calcium aluminum pentahydride (P21/c, monoclinic), hole-type charge carriers
functional: HSE06 + spin-orbit coupling
max. power factor/τ (T = 300 K): 6.3 ×10¹⁰ W/(m K² s)
max. power factor/τ (T = 600 K): 17 ×10¹⁰ W/(m K² s)
max. power factor/τ (T = 900 K): 25 ×10¹⁰ W/(m K² s)